Simulation summary

formula  symmetry  method  result
Hf15SrSi16  Cm, no. 8  r²SCAN  conventional cell volume 1112 Å³; number of formula units Z 2; volume per atom 17.37 Å³
antimony telluroiodide  P21/c, no. 14  SevenNet-0+D3(BJ) (machine-learned potential)  cell volume V (12 atoms) 424.1 Å³
Ga4PAs2Sb  P-4m2  GGA-PBEsol  volume of the unit cell 186.9 Å³; number of formula units Z 1; volume per atom 23.36 Å³
AlCuTi  Amm2, no. 38  r²SCAN  unit-cell volume 347.8 Å³; number of atoms in the cell 24; volume per atom 14.49 Å³
NiAg  P-6m2  PET-OMat-S (machine-learned potential)  volume of the conventional unit cell 28.51 Å³; number of atoms in the cell 2; volume per atom 14.25 Å³
Zr5Al2C2N  R-3m  GGA-PBEsol  unit cell volume (hexagonal axes) 475.6 Å³; number of formula units Z 3
ordered Cd0.2Zn0.8S  I-4, no. 82  r²SCAN  cell volume (20 atoms) 411.8 Å³
VScO3  R-3, no. 148  HSE  unit-cell volume (hexagonal axes, 30 atoms) 326.1 Å³
CsCd4P2Bi  C2/m, no. 12  GGA-PBEsol  cell volume (Z = 2) 451.4 Å³
Fe3Cr  C2/m, no. 12  MACE-MPA-0 (machine-learned potential)  volume of the unit cell (Z = 2) 91.48 Å³
TaTi3HfN5  Cm, no. 8  r²SCAN  volume of the conventional unit cell 204.2 Å³; number of atoms in the cell 20; volume per atom 10.21 Å³
LN  C2/m, no. 12  MACE-MPA-0 (machine-learned potential)  cell volume V (20 atoms) 253.3 Å³
ordered Zr0.5Ti0.5N  R-3m, no. 166  PET-OMat-S (machine-learned potential)  volume of the conventional unit cell (hexagonal axes, 12 atoms) 130.8 Å³
Pb3AgRb  I4mm, no. 107  r²SCAN  unit-cell volume (10 atoms) 329.0 Å³
Ti3Sr2BaO9  P-3m1, no. 164  rigid-ion Morse (force field)  unit cell volume 184.9 Å³; number of formula units Z 1; volume per atom 12.33 Å³
GaV2C  R-3m, no. 166  GGA-PBEsol  volume of the conventional unit cell (hexagonal axes) 140.4 Å³; number of atoms in the cell 12; volume per atom 11.70 Å³
Fr2MoAgCl6  Fm-3m  HSE  conventional cell volume 1173 Å³; number of formula units Z 4
zinc-blende cuprous bromide  -  r2SCAN+rVV10  unit cell volume (8 atoms) 177.2 Å³
KNa2MgH5  Immm  GGA-PBEsol  unit cell volume 248.5 Å³; number of atoms in the cell 18; volume per atom 13.81 Å³
Al2BaGe2  I4/mmm, no. 139  r²SCAN  volume of the conventional unit cell (Z = 2) 237.9 Å³
MnNaSi2O6  C2/c, no. 15  r2SCAN+rVV10  volume of the conventional unit cell (Z = 4) 420.0 Å³; volume per atom 10.50 Å³
Mg2NH  Fd-3m, no. 227  GGA-PBEsol  cell volume 709.3 Å³; number of atoms in the cell 64
Ga6P2AsSb3  P3m1, no. 156  HISS+SOC  unit-cell volume 293.1 Å³; number of formula units Z 1
SnCdO2  P4mm, no. 99  LDA  unit-cell volume 63.20 Å³; number of atoms in the cell 4